| crystal | symmetry | case | method | remark | result |
|---|---|---|---|---|---|
| V2Fe5SiB2 | P4/mbm, No. 127 | - | r2SCAN meta-GGA | - | formation enthalpy -0.28 eV atom⁻¹ |
| pyrochlore cadmium pyroantimonate | - | - | r2SCAN meta-GGA | - | compression modulus 178 GPa |
| Gd2Ti4O11(001) slab | C2/c, No. 15 | 2 O termination above GdTiO, from the bulk band edges | HSE06 hybrid DFT | - | surface ionization potential 7.54 eV |
| La2MnSbO7 | Imma, No. 74 | - | r2SCAN+U | - | nearest-neighbour bond length d(Mn–O) 1.98 Å; nearest-neighbour bond length d(Sb–O) 1.98 Å; nearest-neighbour bond length d(La–O) 2.28 Å |
| Sc2H2S | P-3m1, No. 164 | - | phonons alone in r2SCAN, at 300 K | - | mean free path of conduction electrons at 300 K with the r2SCAN meta-GGA 17.6 nm |
| cubic Sc2O3 | Ia-3 | interstitial Cr, in the growth that favours it most | r2SCAN with HSE06 band edges | further charges may be stable | defect formation enthalpy with the Fermi energy at midgap 1.77 eV |
| NbIrGe | Pnma, No. 62 | - | r2SCAN meta-GGA | - | DOS at the Fermi level (SOC included) 0.21 per eV per atom |
| GSO (gadolinium oxyorthosilicate) | - | at 300 K | r2SCAN meta-GGA | - | heat-carrier mean free path (median) 11 nm; median v_g of heat-carrying phonons 2.7 km s⁻¹; median phonon lifetime (heat-carrying modes) 3.9 ps |
| C18H15ClN2 | P-1, No. 2 | - | r2SCAN+rVV10 shifted to the HSE06 gap | - | calculated optical absorption onset relative to E_g 0.02 eV; threshold energy for direct absorption of 10 per micrometer 3.22 eV; direct optical absorption coefficient α at λ = 589 nm 0.00 per μm; theoretical maximum power conversion efficiency of a 0.5 μm thick solar cell from direct absorption 2.9 % |
| ScIr4B | P6/mmm, No. 191 | - | r2SCAN meta-GGA | - | imaginary dielectric function ε_2 (interband only) at 3 eV 20; imaginary dielectric function ε_2 (interband only) at 5 eV 6.8 |
| Pd3PtCu2 | Cmmm, No. 65 | - | r2SCAN meta-GGA | - | imaginary dielectric function ε_2 (interband only) at 3 eV 10; imaginary dielectric function ε_2 (interband only) at 5 eV 4.9 |
| TaVW | Imma | (011) surface, ending in V2W over Ta | r2SCAN meta-GGA | - | work function 4.87 eV |